trigonal GaGeO₃ [P-31m, trigonal], -3.6% uniaxial strain along [11-20] by SevenNet-0 (machine-learned potential) → V/N 13 A^3/atom
HfRuIrAl [F-43m] by PET-OMAD-S (machine-learned potential) → V/N 15 A^3/atom